Computed values

Formula & Symmetry & System & Method & Result \\
\hline
CsKAgBr3 & P2_1/m, no. 11 & - & r2SCAN+rVV10 & occupation n_5p per Cs atom 6.0; occupied Cs 5p band center relative to the valence band maximum -6.77 eV; occupation n_3p per K atom 6.0; occupied K 3p band center relative to the valence band maximum -11.70 eV; occupation n_4d per Ag atom 9.9; occupied Ag 4d band center relative to the valence band maximum -2.14 eV \\
InOCl on CdI2 & - & - & HSE06 with r2SCAN's spin-orbit shift & theoretical E_g(CdI2) 3.12 eV; theoretical E_g(InOCl) 4.25 eV \\
CsMgNpTe3 & Cmcm, no. 63 & - & r2SCAN+rVV10 & m_e* 3.80 m0 \\
anosovite-type Ta3N5 & - & Ta 4f core level, reference: tantalum, in space group 229 & r2SCAN & core-electron binding energy (CEBE) measured from the VB top 23.68 eV; core-level shift 2.08 eV; initial-state BE shift 0.96 eV; screening correction to the initial-state core-level shift 1.12 eV \\